DFT results

Q: What does DD-RSH-CAM give for antisite Zn on the N sublattice in tetragonal ZnCa2N2 in I4/mmm, no. 139 (remark: further charges may be stable)?
A: The (+/3+) thermodynamic transition level above the valence band edge is 0.99 eV, the (+/3+) thermodynamic transition level below the conduction band edge is 1.11 eV, the (0/+) thermodynamic transition level above the valence band edge is 1.45 eV and the donor ionization energy (0/+) is 0.65 eV.

Task: estimate the r2SCAN meta-GGA result for LiNbO3-type ZnTiO3 in R3c (remark: signs depend on the cell's orientation).
Answer: optical-phonon contribution to the Pockels tensor element r33 20.4 pm/V, optical-phonon contribution to the Pockels tensor element r51 6.10 pm/V, optical-phonon contribution to the Pockels tensor element r13 5.60 pm/V and optical-phonon contribution to the Pockels tensor element r22 0.27 pm/V